- Al4IrPt2Cu (Cmmm, No. 65): r2SCAN cell volume 220.9 Å³, number of formula units Z 2
- Ni2CoFeB2 (Fmm2, No. 42): PBEsol cell volume (Z = 4) 204.1 Å³
- Nb2TiGe (Cmcm, No. 63): HSE06 cell volume 264.4 Å³, number of formula units Z 4
- mercury(II) bromide iodide (I212121, No. 24): r2SCAN+rVV10 cell volume 439.4 Å³, number of formula units Z 4
- rubidium tetrachlorocuprate (Cmce, No. 64): vdW-DF3-opt2 cell volume 765.0 Å³, number of formula units Z 4, volume per atom 27.32 Å³
- InNi2Ge (Pmmn, No. 59): r2SCAN cell volume 122.5 Å³, number of atoms in the cell 8
- Ga3Hf (Pm-3m, No. 221): r2SCAN cell volume 67.16 Å³, number of formula units Z 1
- Pb2Nb2O3(SeO3)4 (C2/c): BEEF-vdW cell volume (Z = 4) 1547 Å³
- TiNbTaN3 (P-6, No. 174): PBEsol cell volume (6 atoms) 65.17 Å³
- SnAu2BaS4 (C2221, No. 20): r2SCAN cell volume (Z = 4) 835.5 Å³
- RhBiO3 (R3c, No. 161): r2SCAN cell volume (hexagonal axes) 371.7 Å³, number of atoms in the cell 30
- tungsten phosphide (I41md, No. 109): r2SCAN cell volume (8 atoms) 115.8 Å³